{"formula": "ThCr2Si2-type TlCo2S2", "sg": "I4/mmm", "xc": "r²SCAN", "EF-referenced center of mass of the occupied S 3p partial DOS [eV]": -4.16}
{"formula": "AgTa4Se6S2", "sg": "C2/m", "xc": "r²SCAN+rVV10", "EF-referenced center of mass of the occupied S 3p partial DOS [eV]": -3.78}
{"formula": "Ba2GaSbAs", "sg": "P2_1/m", "xc": "r²SCAN+rVV10", "EF-referenced center of mass of the occupied As 4p partial DOS [eV]": -2.12}
{"formula": "TiSbS4", "sg": "C2/m", "xc": "r²SCAN+rVV10", "EF-referenced center of mass of the occupied S 3p partial DOS [eV]": -3.00}